First-principles data

Within PBE+D3(BJ), ScTaCl8 (P2, No. 3) is found to have a unit cell volume (10 atoms) of 264.1 Å³.
Pd6Au2Ag (C2/m) was studied in GGA-PBEsol, where its unit cell volume (Z = 2) equals 274.9 Å³.
Al2GaB2P5 (Cm, No. 8) was studied in MS1, where its unit cell volume (Z = 2) equals 332.3 Å³ and its volume per atom equals 16.62 Å³.
Rb4O8I3Cl (Imm2, No. 44) was studied in GGA-PBEsol, where its unit cell volume equals 660.8 Å³, its number of atoms in the cell equals 32 and its volume per atom equals 20.65 Å³.
A15 Mo3Ga (Pm-3n) was studied in GGA-PBEsol, where its unit cell volume (8 atoms) equals 118.6 Å³ and its volume per atom equals 14.83 Å³.
triclinic Ag2Mo2O7 was studied in r2SCAN+rVV10, where its unit cell volume (22 atoms) equals 283.6 Å³.
Hg2Sn2SeTe3 (C2/m, No. 12) was studied in GGA-PBEsol, where its unit cell volume equals 443.3 Å³ and its number of formula units Z equals 2.
In7Ge3 (I-4m2, No. 119) was studied in r²SCAN, where its unit cell volume equals 563.8 Å³, its number of atoms in the cell equals 20 and its volume per atom equals 28.19 Å³.